DFT results

Task: estimate the r²SCAN result for orthorhombic Mo$_3$W$_4$Nb in Pmmm.
Answer: energy above hull 28 meV/atom, cohesive energy 6.93 eV/atom, states at Fermi level 0.42 per eV per atom, unenhanced Sommerfeld coefficient 7.92 mJ/(mol K²), density 14.45 g/cm³ and formation energy with spin-orbit coupling -0.020 eV/atom

Task: estimate the r²SCAN result for tetragonal Nb$_5$Ge$_3$ in I4/mcm.
Answer: energy above hull 0.0 meV/atom, cohesive energy 6.03 eV/atom, states at Fermi level 0.41 per eV per atom, unenhanced Sommerfeld coefficient 7.76 mJ/(mol K²) and density 8.43 g/cm³
In the lab, Nb5Ge3 (I4/mcm) shows a density of 8.55 g/cm³ (W5Si3 type, X-ray density).

Q: What does r²SCAN give for tetragonal Zn$_2$TiSi in P4/mmm?
A: The energy above hull is 67 meV/atom, the cohesive energy is 3.40 eV/atom, the states at Fermi level is 0.26 per eV per atom, the unenhanced Sommerfeld coefficient is 2.44 mJ/(mol K²) and the density is 6.12 g/cm³.

Task: estimate the r2SCAN+U+rVV10 result for trigonal Cu$_2$AgK$_3$Br$_8$ in P$\bar{3}$m1.
Answer: energy above hull 67 meV/atom, states at Fermi level 0.30 per eV per atom, unenhanced Sommerfeld coefficient 9.8 mJ/(mol K²) and density 3.90 g/cm³

Q: What does r2SCAN+rVV10 give for orthorhombic BiBa$_3$As$_4$ in Immm?
A: The energy above hull is 44 meV/atom, the cohesive energy is 3.70 eV/atom, the states at Fermi level is 0.36 per eV per atom, the unenhanced Sommerfeld coefficient is 6.72 mJ/(mol K²), the density is 5.74 g/cm³ and the formation energy with spin-orbit coupling is -1.008 eV/atom.

Q: What does r²SCAN give for tetragonal Zn$_4$Mg$_8$Ba in I4/mmm?
A: The energy above hull is 27 meV/atom, the cohesive energy is 1.77 eV/atom, the states at Fermi level is 0.37 per eV per atom, the unenhanced Sommerfeld coefficient is 11.4 mJ/(mol K²) and the density is 3.55 g/cm³.

Q: What does r²SCAN give for tetragonal YMg$_2$CBi in P4/mmm?
A: The energy above hull is 30 meV/atom, the cohesive energy is 3.91 eV/atom, the states at Fermi level is 0.09 per eV per atom, the unenhanced Sommerfeld coefficient is 1.10 mJ/(mol K²), the density is 5.90 g/cm³ and the formation energy with spin-orbit coupling is -0.408 eV/atom.

Task: estimate the r²SCAN result for VMnCoIr in Pmmm.
Answer: energy above hull 62 meV/atom, cohesive energy 5.27 eV/atom, states at Fermi level 0.48 per eV per atom, unenhanced Sommerfeld coefficient 4.48 mJ/(mol K²), density 11.34 g/cm³ and formation energy with spin-orbit coupling -0.334 eV/atom

Q: What does r²SCAN give for rhombohedral NdCeN$_2$ in R$\bar{3}$m?
A: The energy above hull is 0.0 meV/atom, the states at Fermi level is 0.52 per eV per atom, the unenhanced Sommerfeld coefficient is 4.88 mJ/(mol K²), the density is 7.79 g/cm³ and the net moment without the 4f moments of Nd is 0.00 μB per formula unit.

Q: What does r²SCAN give for ZrCuZn2 in F-43m?
A: The energy above hull is 54 meV/atom, the cohesive energy is 3.37 eV/atom, the states at Fermi level is 0.32 per eV per atom, the unenhanced Sommerfeld coefficient is 3.04 mJ/(mol K²) and the density is 7.80 g/cm³.

Q: What does r²SCAN give for hexagonal Bi$_3$Sc$_{10}$Te$_3$ in P$\bar{6}$2m?
A: The energy above hull is 75 meV/atom, the cohesive energy is 4.18 eV/atom, the states at Fermi level is 0.50 per eV per atom, the unenhanced Sommerfeld coefficient is 18.7 mJ/(mol K²), the density is 6.43 g/cm³ and the formation energy with spin-orbit coupling is -0.783 eV/atom.

Task: estimate the r2SCAN+rVV10 result for CaMgBi2 in I4/mmm.
Answer: energy above hull 37 meV/atom, cohesive energy 2.92 eV/atom, states at Fermi level 0.23 per eV per atom, unenhanced Sommerfeld coefficient 2.20 mJ/(mol K²), density 6.81 g/cm³ and formation energy with spin-orbit coupling -0.622 eV/atom